Simulation summary

| Compound | Space group | Functional | Remark | Result |
|---|---|---|---|---|
| FeCuC5N6O | #107 | PBEsol+U | other calculations of this phase find no net moment | magnetic moment 1.00 μB/formula unit |
| LaMnAs2 | #129 | r²SCAN | - | magnetic moment 0.00 μB per formula unit |
| CsTlCl3 | #225 | r2SCAN+rVV10 | - | magnetic moment 0.00 μB/formula unit |
| TmPdIn | P-62m | r²SCAN | 4f moments left out | magnetic moment 0.00 μB/formula unit |
| LaCuSi | P63/mmc | GGA-PBEsol | - | total magnetic moment 0.00 μB per formula unit |
| Mn2O(BO3) | #14 | r2SCAN+U | - | net magnetic moment 0.00 μB/formula unit |
| Sr2O(CN2) | #15 | rev-vdW-DF2 | - | magnetic moment per formula unit 0.00 μB |
| LiBiSe2 | #166 | r2SCAN+rVV10 | - | total spin moment 0.00 μB per formula unit |
| Mn6Pd5Ni | #71 | GGA-PBEsol | not the ground state | magnetic moment 26.27 μB/formula unit |
| NpH2Br6 | #58 | r2SCAN+rVV10 | - | magnetic moment per formula unit 0.00 μB |
| V6CN | #149 | r²SCAN | - | total magnetic moment 0.00 μB/formula unit |
| Mg2AsI | #166 | r²SCAN | - | total magnetic moment 0.00 μB per formula unit |
| V2SiS4 | #227 | r²SCAN | - | net moment 0.00 μB/formula unit |
| CsFe3Mo2O11 | #150 | r2SCAN+U | - | magnetic moment 0.00 μB/formula unit |
| Nb10V14GaSn7H2 | #65 | GGA-PBEsol | - | total spin moment per formula unit 0.00 μB |
| Cs2MnH6 | #225 | GGA-PBE | another spin order may be lower | magnetic moment per formula unit 3.00 μB |
| V2MnCoB4 | #25 | r²SCAN | - | magnetic moment per formula unit 0.00 μB |
| K2RuSnH6 | Fm-3m | r²SCAN | - | net magnetic moment 0.00 μB/formula unit |
| Cr6Ru | #139 | r²SCAN | - | total magnetic moment per formula unit 0.00 μB |
| SrB3O5Cl | #113 | r²SCAN | - | magnetic moment 0.00 μB/formula unit |
| Tl2Ba2CaCu2O8 | #139 | r²SCAN | in its own antiferromagnetic order | total magnetic moment 0.00 μB per formula unit |
| Co6H | P-31m | r²SCAN | - | total magnetic moment 10.42 μB per formula unit |
| CaHgO2 | #166 | r2SCAN+rVV10 | - | net moment 0.00 μB/formula unit |
| Y3GaGe2 | #63 | GGA-PBE | - | magnetic moment 0.00 μB per formula unit |